Calculated properties

magnesium zinc sulfide MgZn$_{2}$S$_{3}$ (space group Imm2) by r2SCAN => average phonon frequency of the Mg atoms 267 1/cm, average phonon frequency of the Zn atoms 147 1/cm, average phonon frequency of the S atoms 263 1/cm
potassium zinc arsenide K$_{4}$ZnAs$_{2}$ (space group R-3m) by r2SCAN+rVV10 => average phonon frequency of the K atoms 100 1/cm, average phonon frequency of the Zn atoms 144 1/cm, average phonon frequency of the As atoms 117 1/cm
radium nitride RaN$_{2}$ (space group C2/c) by r2SCAN => average phonon frequency of the Ra atoms 75 1/cm, average phonon frequency of the N atoms 461 1/cm
thorium antimonide Th$_{3}$Sb$_{4}$ (space group I-43d) by r2SCAN+rVV10 => average phonon frequency of the Th atoms 89 1/cm, average phonon frequency of the Sb atoms 118 1/cm
lithium gallium chloride LiGaCl$_{3}$ (space group Pnma) by r2SCAN => average phonon frequency of the Li atoms 193 1/cm, average phonon frequency of the Ga atoms 182 1/cm, average phonon frequency of the Cl atoms 162 1/cm
TaSmNaKO$_{5}$ (space group P4/nmm) by r2SCAN => average phonon frequency of the K atoms 108 1/cm, average phonon frequency of the Na atoms 239 1/cm, average phonon frequency of the Sm atoms 131 1/cm, average phonon frequency of the Ta atoms 192 1/cm, average phonon frequency of the O atoms 422 1/cm
Zn$_{4}$KSb$_{3}$O$_{12}$ (space group R3) by r2SCAN => average phonon frequency of the K atoms 129 1/cm, average phonon frequency of the Zn atoms 187 1/cm, average phonon frequency of the Sb atoms 239 1/cm, average phonon frequency of the O atoms 462 1/cm
calcium yttrium molybdenum oxide Ca$_{2}$YMoO$_{6}$ (space group P2$_{1}$/c) by r2SCAN+U => average phonon frequency of the Ca atoms 203 1/cm, average phonon frequency of the Y atoms 197 1/cm, average phonon frequency of the Mo atoms 254 1/cm, average phonon frequency of the O atoms 392 1/cm
manganese aluminum chromium selenide Mn$_{2}$AlCr$_{3}$Se$_{8}$ (space group R-3m) by r2SCAN => average phonon frequency of the Mn atoms 168 1/cm, average phonon frequency of the Al atoms 257 1/cm, average phonon frequency of the Cr atoms 224 1/cm, average phonon frequency of the Se atoms 155 1/cm
LaCrSe3 (space group Pnma) by r2SCAN => average phonon frequency of the La atoms 101 1/cm, average phonon frequency of the Cr atoms 214 1/cm, average phonon frequency of the Se atoms 144 1/cm
lithium niobium oxide LiNb$_{2}$O$_{5}$ (space group Cmcm) by r2SCAN => average phonon frequency of the Li atoms 307 1/cm, average phonon frequency of the Nb atoms 246 1/cm, average phonon frequency of the O atoms 421 1/cm
gold oxide Au$_{3}$O$_{4}$ (space group P2$_{1}$/c) by r2SCAN => average phonon frequency of the Au atoms 136 1/cm, average phonon frequency of the O atoms 428 1/cm